| Crystal | Symmetry | Functional | Result |
|---|---|---|---|
| Ir3Ni4 | Imm2 | DFT-r2SCAN | unit cell volume 172.6 Å³; number of atoms in the cell 14 |
| rhombohedral Pt4 Ru1 | R-3m | DFT-r2SCAN | cell volume V (hexagonal axes, Z = 3) 224.0 Å³; volume per atom 14.93 Å³ |
| cubic Al1 La3 O1 | Pm-3m | DFT-r2SCAN | unit cell volume 127.9 Å³; number of atoms in the cell 5 |
| tetragonal Ga2 Ti1 V2 | P4/mbm | DFT-HSE06 | conventional cell volume (Z = 2) 145.1 Å³ |